Formula & Symmetry & expt. & Method & Remark & Result \\
\hline
Ca2InCl5 & Cmcm & - & r2SCAN+rVV10 & - & E above hull 34 meV/atom; cohesive energy 4.03 eV per atom; mass density 2.71 g/cc \\
Bi$_2$MgTe$_4$ & #166 & - & r2SCAN+rVV10 & - & E above hull 12 meV/atom; cohesive energy 2.89 eV per atom; mass density 6.86 g/cc; DFT+SOC formation energy -0.413 eV per atom \\
C$_6$H$_5$AsN$_2$S$_2$ & #2 & - & r2SCAN+rVV10 & - & E above hull 341 meV/atom; cohesive energy 4.65 eV per atom; mass density 2.03 g/cc \\
SrRuF5 & C2/c & - & r2SCAN & - & E above hull 51 meV/atom; cohesive energy 4.64 eV per atom; mass density 4.04 g/cc \\
FrEuSiS$_4$ & #19 & - & r2SCAN+rVV10 & - & E above hull 0.0 meV/atom; mass density 4.50 g/cc; DFT+SOC formation energy -1.520 eV per atom \\
AsN (arsenic mononitride) & #8 & - & r2SCAN+rVV10 & - & E above hull 23 meV/atom; cohesive energy 3.93 eV per atom; mass density 3.14 g/cc \\
FePtInO$_6$ & #102 & - & r2SCAN+U & - & E above hull 189 meV/atom; mass density 7.44 g/cc; DFT+SOC formation energy -1.149 eV per atom \\
LiInPaCl$_6$ & #163 & - & r2SCAN+rVV10 & - & E above hull 22 meV/atom; cohesive energy 4.06 eV per atom; mass density 3.52 g/cc; DFT+SOC formation energy -1.946 eV per atom \\
Tl$_3$AsSe$_3$ (thallium arsenic selenide) & #160 & density 7.7 g/cm³ & r2SCAN+rVV10 & - & E above hull 0.0 meV/atom; cohesive energy 2.97 eV per atom; mass density 7.63 g/cc; DFT+SOC formation energy -0.315 eV per atom \\
Sr$_2$GdTaO$_6$ (strontium gadolinium tantalate) & #12 & - & r2SCAN & - & E above hull 10 meV/atom; cohesive energy 6.67 eV per atom; mass density 7.02 g/cc; DFT+SOC formation energy -3.408 eV per atom \\
Tl$_2$VBr$_2$Cl$_4$ & #71 & - & r2SCAN+U+rVV10 & - & E above hull 27 meV/atom; mass density 5.31 g/cc; DFT+SOC formation energy -1.113 eV per atom \\
CePrO2Te & I4mm & - & r2SCAN & 4f levels left out & E above hull 0.0 meV/atom; mass density 6.73 g/cc; total magnetization excluding the 4f moments of praseodymium 1 μB per formula unit; DFT+SOC formation energy -3.165 eV per atom \\
Ag$_2$GeO$_4$ & #70 & - & r2SCAN & - & E above hull 75 meV/atom; cohesive energy 3.79 eV per atom; mass density 6.45 g/cc \\
RbNbB$_2$O$_6$ & #31 & - & r2SCAN & - & E above hull 0.0 meV/atom; cohesive energy 6.36 eV per atom; mass density 3.49 g/cc \\
Ba$_5$Re$_3$O$_{15}$Cl & #185 & - & r2SCAN & - & E above hull 0.0 meV/atom; cohesive energy 5.79 eV per atom; mass density 6.21 g/cc; DFT+SOC formation energy -2.581 eV per atom \\
CdCrPuO$_6$ & #163 & - & r2SCAN+U & - & E above hull 218 meV/atom; mass density 7.35 g/cc \\